Simulation summary

We ran r2SCAN meta-GGA on Sm2BiTe (R-3m, #166) and found that its G is 34 GPa and its E-modulus is 86 GPa.
When Sc4BS3 (Cmmm) is calculated with r2SCAN meta-GGA, the G is 75.4 GPa, the E-modulus is 182 GPa, the Poisson's coefficient ν is 0.21, the volumetric mass density is 3.47 g/cm³, the bulk modulus of elasticity is 104 GPa and the universal anisotropic index is 0.15.
We ran r2SCAN meta-GGA on ZnBeS2 (Pna21, #33) and found that its G is 49 GPa and its E-modulus is 125 GPa.
We ran r2SCAN+rVV10 on Sn2SF2 (C2/m) and found that its G is 14.9 GPa, its E-modulus is 36.9 GPa, its Poisson's coefficient ν is 0.24, its volumetric mass density is 5.07 g/cm³, its bulk modulus of elasticity is 22.2 GPa and its universal anisotropic index is 0.58.
We ran r2SCAN meta-GGA on BaCoO2 (P3121, #152) and found that its G is 31 GPa and its E-modulus is 83 GPa.
We ran r2SCAN+U on CoMnCr2O6 (R3, #146) and found that its G is 109 GPa, its E-modulus is 281 GPa, its Poisson's coefficient ν is 0.29, its volumetric mass density is 5.36 g/cm³, its bulk modulus of elasticity is 219 GPa and its universal anisotropic index is 0.03.
When CaRh4Bi12 (Im-3, #204) is calculated with r2SCAN+rVV10, the G is 35.4 GPa, the E-modulus is 92.7 GPa, the Poisson's coefficient ν is 0.31, the volumetric mass density is 10.7 g/cm³, the bulk modulus of elasticity is 81.2 GPa and the universal anisotropic index is 0.61.
We ran r2SCAN meta-GGA on MgRu4Sb12 (Im-3, #204) and found that its G is 30.2 GPa, its E-modulus is 82.1 GPa, its Poisson's coefficient ν is 0.36, its volumetric mass density is 7.72 g/cm³, its bulk modulus of elasticity is 98.2 GPa and its universal anisotropic index is 0.38.